Sr2Pt4AgSn3 in P-4m2; r2SCAN; interband ε2 at 3 eV: 8.0; interband ε2 at 5 eV: 5.3
Ti3MnCo2 in P4/mmm; r2SCAN; interband ε2 at 0.5 eV: 26; interband ε2 at 0.75 eV: 19; interband ε2 at 1 eV: 16; interband ε2 at 1.25 eV: 19; interband ε2 at 1.5 eV: 23; interband ε2 at 2 eV: 26
Hf2TiRh3 in P-3m1; r2SCAN; interband ε2 at 0.5 eV: 47; interband ε2 at 0.75 eV: 27; interband ε2 at 1 eV: 16; interband ε2 at 1.25 eV: 11; interband ε2 at 1.5 eV: 9.6; interband ε2 at 2 eV: 6.8
Pt6 Rh1 W1 in No. 139; r2SCAN; interband ε2 at 3 eV: 19; interband ε2 at 5 eV: 6.2